[r²SCAN] TiNb3C4 (Cmmm, #65): unit cell volume = 175.8 Å³, number of formula units Z = 2
[LDA] LiY3S3TeSe (P-6, #174): unit cell volume (Z = 1) = 310.3 Å³
[r²SCAN] MgZrRh2 (Fm-3m, #225): unit cell volume (16 atoms) = 258.1 Å³, volume per atom = 16.13 Å³
[GGA-PBEsol] Zr5IrGa2 (I4/mmm, #139): unit cell volume = 297.4 Å³, number of formula units Z = 2, volume per atom = 18.58 Å³
[PET-OMat-S (machine-learned potential)] PtCuCo (F-43m, #216): unit cell volume (Z = 4) = 179.6 Å³
[SevenNet-0 (machine-learned potential)] ordered Zr0.5Ti0.5Se2 (Pmmn, #59) (remark: doubtful: it relaxed to a cell whose proportions differ from the given one's by over 8%): unit cell volume (12 atoms) = 352.4 Å³, volume per atom = 29.37 Å³
[GGA-PBE] CaIn2P2 (P63/mmc, #194): unit cell volume (10 atoms) = 252.9 Å³
[MACE-MPA-0 (machine-learned potential)] InBa2NbO6 (P4/mmm): unit cell volume = 150.3 Å³, number of formula units Z = 1
[r²SCAN] Mn3NiIr4 (Pmmm, #47): unit cell volume (Z = 1) = 106.1 Å³
[r²SCAN] SrPt3Sb (P4mm, #99): unit cell volume = 106.4 Å³, number of formula units Z = 1
[r²SCAN] CoPt3Ge4 (Pm): unit cell volume (Z = 1) = 124.6 Å³
[HSE] CsSnBr2F (Cm, #8): unit cell volume (Z = 2) = 356.1 Å³
[PET-MAD-S 1.6+D3(BJ) (machine-learned potential)] Ba2ZrTiO6 (Amm2, #38): unit cell volume = 278.2 Å³, number of formula units Z = 2
[PBE+D3(BJ)] ordered TiS0.5Se1.5 (P3m1, #156): unit cell volume = 122.5 Å³, number of atoms in the cell = 6
[PET-OMat-S (machine-learned potential)] MnFePt (P3m1, #156): unit cell volume = 41.86 Å³, number of atoms in the cell = 3, volume per atom = 13.95 Å³
[LDA] Mg3PAs (Pmm2, #25): unit cell volume (Z = 1) = 113.0 Å³, volume per atom = 22.61 Å³
[LDA] CoPdPt2Ni4 (Pmmm, #47): unit cell volume (8 atoms) = 95.09 Å³, volume per atom = 11.89 Å³
[r2SCAN+SOC] L12 TiPd3 (Pm-3m): unit cell volume (Z = 1) = 59.00 Å³
[PET-OMAD-S (machine-learned potential)] In2GaAs3 (P-3m1, #164): unit cell volume = 127.4 Å³, number of atoms in the cell = 6, volume per atom = 21.24 Å³
[r²SCAN] Zr2O (Pnnm, #58): unit cell volume = 95.28 Å³, number of formula units Z = 2, volume per atom = 15.88 Å³
[r²SCAN] ordered Mg0.25Cd0.75S (I-42m, #121): unit cell volume = 394.9 Å³, number of atoms in the cell = 16, volume per atom = 24.68 Å³
[GGA-PBEsol] SrRhBr6 (R-3m, #166): unit cell volume (hexagonal axes) = 784.1 Å³, number of formula units Z = 3
[r2SCAN+rVV10] BaRh2Sb2 (I4/mmm, #139): unit cell volume = 244.9 Å³, number of atoms in the cell = 10
[GGA-PBE] MnCl2 (manganese(II) chloride) (R-3m, #166): unit cell volume (hexagonal axes, 9 atoms) = 240.5 Å³